Q: What does GGA-PBEsol give for cubic BiPtTh (#216)?
A: The formation energy is -0.82 eV per atom.

Q: What does GGA-PBE give for tetragonal GaNi8 (#139)?
A: The bulk modulus is 192 GPa.

Task: estimate the r2SCAN+rVV10 result for antifluorite disodium telluride.
Answer: density 3.05 g/cm³ and cohesive energy 2.70 eV/atom
As measured, it has a density of 2.93 g/cm³ (fluorite, X-ray) and a cohesive energy of 2.52 eV per atom (heats of formation).

Q: What does GGA-PBEsol give for hexagonal Mo2CAl (#187)?
A: The resistivity times mean free path, ρλ (mean over directions) is 11.15 10⁻¹⁶ Ω m², the resistivity times mean free path, ρλ (in the basal plane) is 8.480 10⁻¹⁶ Ω m², the resistivity times mean free path, ρλ (along c) is 30.22 10⁻¹⁶ Ω m², the Poisson's ratio (Hill average) is 0.260, the longitudinal speed of sound in a polycrystal is 7.302 km/s and the transverse speed of sound in a polycrystal is 4.159 km/s.